DFT results

MgNi4CrO7 (C2/m) | HSE06 | largest local moment: 2.43 μB | saturation magnetization: 0.00 T | energy gain of the FM state over the most stable alternative spin configuration: -63 meV per magnetic atom